First-principles data

compound, symmetry, system, theory, remark, result, observed
Hg3Se2S, "Cc, No. 9", p-type conduction, r2SCAN+SOC, "The undoped crystal's own electrons and holes change the coefficient by 10 μV/K or more up to 10¹⁹ per cm³ at 300 K, up to 10²⁰ at 600 K and up to 10²⁰ at 900 K, and the second set's often at heavier doping and lower temperature too. Those values, of which some even have their sign reversed, hang on the gap, and on giving electrons and holes the same relaxation time. r2SCAN can close a real gap. HSE06 gives these bands no gap", Seebeck coefficient at 900 K and a carrier concentration of 1e+18 cm⁻³ -32 μV/K; Seebeck coefficient at 900 K and a carrier concentration of 1e+19 cm⁻³ -7 μV/K; Seebeck coefficient at 900 K and a carrier concentration of 1e+20 cm⁻³ 171 μV/K; Seebeck coefficient at 900 K and a carrier concentration of 1e+21 cm⁻³ 123 μV/K, -
LaGaV2O8, "P-3m1, No. 164", -, r²SCAN, -, minimum V–O interatomic distance 1.65 Å; minimum Ga–O interatomic distance 1.95 Å; minimum La–O interatomic distance 2.52 Å, -
Sr2GeO4, "Fddd, No. 70", -, HSEsol, -, calculated bandgap energy 5.06 eV, -
Sc6NiIn2, "P-62m, No. 189", -, r²SCAN, -, real dielectric function ε_1(633 nm) -0.68; Im(ε) at 633 nm 14, -
SrTaF7, "P21/m, No. 11", "Er_Sr center, at the chemical potential limit most favorable to the defect", r2SCAN with HSE06 band edges, further charges may be stable, formation energy with the Fermi level at midgap -1.34 eV, -
Pd5Ag7, "C2/m, No. 12", -, r²SCAN, -, calculated bandgap energy 0.00 eV, -
Ca2Pt5Au5, "Pmmm, No. 47", -, r²SCAN, -, interband contribution to ε_2 at 3 eV 11; interband contribution to ε_2 at 5 eV 5.0, -
MoS2, "P-6m2, No. 187", -, r2SCAN+rVV10 and r2SCAN, -, Raman shift of the strongest line 415 cm-1; percent of the area under the Raman spectrum due to the strongest band 39; Raman scattering efficiency of the most intense mode 1300 ×10⁻⁹ per cm per sr; sum of the scattering efficiencies of all Raman lines 3500 ×10⁻⁹ per cm per sr; directionally averaged high-frequency permittivity 11.16, "MoS2 (2H, P63/mmc): electronic permittivity = 6.25 (along c, infrared reflectivity)"